Computed values

* BiYO3 [C2/c, #15], at 300 kelvin: r2SCAN median free path (heat carriers) 11 nm, median speed (heat carriers) 1.7 km/s, median lifetime (heat carriers) 8.7 ps